Ag2SnTe2S in Cmc21 was studied in r2SCAN+rVV10, where its constant-volume heat capacity at 50 K equals 75.0 J/(mol K), its constant-volume heat capacity at 100 K equals 114.0 J/(mol K), its constant-volume heat capacity at 200 K equals 138.0 J/(mol K), its constant-volume heat capacity at 298 K equals 144.0 J/(mol K), its constant-volume heat capacity at 600 K equals 148.2 J/(mol K) and its constant-volume heat capacity at 1000 K equals 149.4 J/(mol K).
Ni8Rh in I4/mmm was studied in DFT (r2SCAN), where its energy above the convex hull equals 6 meV atom⁻¹, its E_coh per atom equals 4.74 eV per atom, its Fermi-level density of states equals 1.07 per eV per atom, its band value of the electronic specific heat coefficient equals 22.68 mJ/(mol K²) and its ρ equals 9.63 g/cm3.
In4PdRhSr2 in Amm2 was studied in DFT (r2SCAN), where its energy above the convex hull equals 0.0 meV atom⁻¹, its E_coh per atom equals 3.49 eV per atom, its Fermi-level density of states equals 0.43 per eV per atom, its band value of the electronic specific heat coefficient equals 8.00 mJ/(mol K²) and its ρ equals 7.18 g/cm3.
Within r2SCAN+DMFT at 600 K with a fixed double counting, AlNiCo3Si3 in R3 (double counting: fixed, bands: r2scan, kelvin: 600) is found to have a magnetic-ion character at the poorer band edge in DMFT, set to 0 if gapless or if a wide band determines the gap of 0.00 % and an electronic heat capacity coefficient by DMFT of 2.4 mJ/(mol K²).